Calculated properties

1. cinnabar (mercuric sulfide), -1.6% biaxial strain in the (11-20) plane: r2SCAN+D3(BJ) perpendicular strain ε⊥ along the (11-20) normal 1.153 %